orthorhombic ZrTiTe (space group Pnma) | r2SCAN (remark: metallic, and in good metals electrons carry most of the heat) | Pugh ratio (K/G) 2.08 | longitudinal sound velocity 5.30 km s⁻¹ | vt 2.87 km s⁻¹ | Debye sound velocity vD 3.20 km s⁻¹ | θD 349 K | κL,min 0.83 W/(m K)
rhombohedral CsTe₂O₆ (space group R-3m) | r2SCAN | Pugh ratio (K/G) 1.56 | longitudinal sound velocity 6.16 km s⁻¹ | vt 3.62 km s⁻¹ | Debye sound velocity vD 4.01 km s⁻¹ | θD 477 K | κL,min 1.2 W/(m K)
triclinic Mn₂P₃O₁₀ (space group P-1) | r2SCAN+U | Pugh ratio (K/G) 2.22 | longitudinal sound velocity 5.21 km s⁻¹ | vt 2.76 km s⁻¹ | Debye sound velocity vD 3.09 km s⁻¹ | θD 370 K | κL,min 0.97 W/(m K)
monoclinic Na₂MnSiO₄ (space group Pc) | r2SCAN+U | Pugh ratio (K/G) 2.63 | longitudinal sound velocity 6.22 km s⁻¹ | vt 3.12 km s⁻¹ | Debye sound velocity vD 3.50 km s⁻¹ | θD 443 K | κL,min 1.2 W/(m K)